DFT results

cubic NTi4 in Pm-3m, no. 221 by r2SCAN (remark: metallic, and in good metals electrons carry most of the heat) → Pugh's ductility index (B/G) 1.85, longitudinal wave speed cL 7.71 km s⁻¹, shear sound velocity 4.32 km s⁻¹, mean acoustic wave velocity 4.81 km s⁻¹, θD 589 K, amorphous limit of the lattice thermal conductivity 1.5 W/(m K)
trigonal TiSe2(0001) on top of cubic CaTe(100) by r2SCAN+rVV10 (remark: this method failed a lab check: work of separation) → work of separation W_sep 0.34 J/m²
Ni3P2 in I4/mmm, no spin by r2SCAN+rVV10 → ρ 6.04 g/cm³, cohesive energy per atom 4.84 eV atom⁻¹, total density of states (TDOS) at EF 0.624 per eV per atom
monoclinic copper diphosphide (1 0 0) in P2_1/c, no. 14, Cu-terminated, with P beneath by r2SCAN → specific surface energy 0.5 J/m²